First-principles data

clinopyroxene CaMnSi$_{2}$O$_{6}$, at 300 K by r2SCAN+U → frequency below which heat is carried in 100 nm grains (50%) 117 cm-1, frequency below which heat is carried in 100 nm grains (90%) 392 cm-1